First-principles data

MnAu6Zn2 (C2/m) by r²SCAN -> Bader partial charge averaged over Mn sites 1.03 e, Bader partial charge averaged over Au sites -0.36 e, Bader partial charge averaged over Zn sites 0.58 e
Ti5NbRu6 (Immm) by r²SCAN -> Bader partial charge averaged over Ti sites 1.45 e, Bader partial charge averaged over Nb sites 1.17 e, Bader partial charge averaged over Ru sites -1.40 e